Simulation summary

With r2SCAN+rVV10, we obtain for amorphous As37Te63 (remark: a learned potential made the glass; this method failed its lab check; its conductivities tend to be low) an Allen-Feldman thermal conductivity at 300 K of 0.129 W/m-K and a coefficient of thermal diffusivity at 300 K of 0.107 mm²/s. Calculations on non-crystalline Ge₃₅Te₃₅Sn₁₅Se₁₅ with r2SCAN+rVV10 (remark: a learned potential made the glass; this method failed its lab check; its conductivities tend to be low) yield an Allen-Feldman thermal conductivity at 300 K of 0.180 W/m-K and a coefficient of thermal diffusivity at 300 K of 0.134 mm²/s.